First-principles data

C16H12Cl2O2S in P-1 / r2SCAN+rVV10 / electron m* at 17° relative to the a–b plane normal 5.6 mₑ / me* at 19° from [11̄0] 14 mₑ / me* at 9° from [110] 34 mₑ